Calculated properties

[SOGGA11-X] InHgGaF6 (indium mercury gallium fluoride) [No. 149]: onset of strong absorption (10 per μm) = 4.126 eV, reflectance at 589 nm = 6.474 %, refractive index at 589 nm = 1.683, extinction coefficient at 589 nm = 0.000, refractive index at 193 nm = 1.763, extinction coefficient at 193 nm = 0.016
[r2SCAN] Sr2Pt2Ga3Sn [Cm]: width of hyperbolic range = 0.00 eV, mean interband ε2 from 800 to 2500 nm = 32
[optB86b-vdW] Cs5P5Se12 [No. 81]: calculated least direct gap = 1.41 eV [experiment: optical gap = 2.17 eV (approximate absorption edge)]
[rVV10] Mn2GeI6 [No. 162], two-dimensional (2D) nanosheet, 2 layers (remark: not the ground state): cleavage energy = 0.30 J/m2
[PET-OMat-S (machine-learned potential)] Sc3RuAg2 intermetallic [No. 123]: elastic constant C44 = 43.44 GPa, Poisson's ratio (Hill average) = 0.316, longitudinal speed of sound in a polycrystal = 4.676 km/s, transverse speed of sound in a polycrystal = 2.425 km/s, elastic Debye temperature = 302.7 K
[r2SCAN] La2Cu6P3 (lanthanum copper phosphide) [No. 189]: permittivity at 633 nm (ε1) = 6.9, permittivity at 633 nm (ε2) = 14
[r2SCAN] GdSi [Pnma], (210) surface, ending in Si over Gd: tensile surface stress averaged over directions = 1.2 N/m
[HSE06] ZnO (zinc oxide), Sn-In pair (Sn(Zn)–In(Zn)) (remark: shallow levels aren't counted): highest stable charge = 3 e, lowest stable charge = 1 e